{"compound": "Ru3Se5F2", "space_group": "P21", "method": "r2SCAN+rVV10", "remark": "the magnetic order is undecided", "total spin moment [μB/formula unit]": 0.00}
{"compound": "BaPd2Sb2", "space_group": "P4/nmm", "method": "r2SCAN meta-GGA", "net magnetic moment [μB per formula unit]": 0.00}
{"compound": "Y10Ge3Bi3", "space_group": "P-62m", "method": "r2SCAN+rVV10", "remark": "the magnetic order is undecided", "total magnetic moment [μB per formula unit]": 1.16}
{"compound": "iron trifluoride (FeF3)", "space_group": "I4/mmm", "method": "r2SCAN+U", "total magnetic moment [μB per formula unit]": 0.00}
{"compound": "CoNiAlIn", "space_group": "I4/mmm", "method": "revPBE", "remark": "another spin order may be lower", "total spin moment [μB per formula unit]": 0.67}
{"compound": "CaMg28PdCr2O32", "space_group": "Fmm2", "method": "HSE06 hybrid DFT", "remark": "the magnetic order is undecided", "net moment [μB/formula unit]": 6.00}
{"compound": "TiNbCo", "space_group": "Cmcm", "method": "r2SCAN meta-GGA", "M_tot per f.u. [Bohr magnetons]": 0.91}
{"compound": "CuAuTa2Se5", "space_group": "Pm", "method": "r2SCAN+rVV10", "total magnetic moment [μB/formula unit]": 0.00}
{"compound": "TiNiFe2Ir2Al2", "space_group": "P-4m2", "method": "mBEEF", "remark": "not the ground state", "magnetic moment [μB per formula unit]": 4.61}
{"compound": "V2MoSe4Te2", "space_group": "P3m1", "method": "rVV10", "remark": "other calculations of this phase find no net moment", "total magnetic moment [μB per formula unit]": 1.89}
{"compound": "V5TaSiC3", "space_group": "P3m1", "method": "r2SCAN+SOC", "remark": "another spin order may be lower", "net magnetic moment [μB per formula unit]": 1.32}
{"compound": "LaYPd4", "space_group": "Cmcm", "method": "r2SCAN meta-GGA", "magnetic moment [μB per formula unit]": 0.00}
{"compound": "FeIr2Al3", "space_group": "P4/mmm", "method": "HISS", "net magnetic moment [μB per formula unit]": 0.04}
{"compound": "K3SrNp2O9", "space_group": "P3m1", "method": "r2SCAN+U", "net magnetic moment [μB/formula unit]": 1.00}
{"compound": "Ti2CrB2", "space_group": "P4/mbm", "method": "r2SCAN meta-GGA", "net moment per formula unit [μB]": 0.00}
{"compound": "Sc4Ti9C11", "space_group": "R-3m", "method": "r2SCAN meta-GGA", "net magnetic moment [μB per formula unit]": 0.00}
{"compound": "VRu2Rh8Ir", "space_group": "Pmm2", "method": "r2SCAN meta-GGA", "net moment [μB/formula unit]": 0.00}
{"compound": "Cu6Ga5", "space_group": "Cm", "method": "r2SCAN meta-GGA", "total magnetic moment per formula unit [μB]": 0.00}
{"compound": "PtGeTe", "space_group": "P2_13", "method": "r2SCAN meta-GGA", "total spin moment [μB/formula unit]": 0.00}
{"compound": "Bi4SiSe7", "space_group": "P-3m1", "method": "vdW-DF-cx", "magnetic moment [μB per formula unit]": 0.00}
{"compound": "Fe7Ni5", "space_group": "P4/mmm", "method": "r2SCAN meta-GGA", "magnetic moment per formula unit [μB]": 23.08}
{"compound": "HfMoSi", "space_group": "Pnma", "method": "r2SCAN+rVV10", "magnetic moment [μB per formula unit]": 0.00}
{"compound": "beta-niobium(V) oxynitride", "method": "r2SCAN+D4", "magnetic moment [μB/formula unit]": 0.00}
{"compound": "nickel(II) stannate (NiSnO3)", "space_group": "Pna2_1", "method": "HSE06 hybrid DFT", "total magnetic moment [μB/formula unit]": 0.00}